Calculated properties

| Crystal | Space group | Theory | K_0 [GPa] |
|---|---|---|---|
| ZrSiC₂ | P3m1, no. 156 | PET-OMat-S (machine-learned potential) | 161 |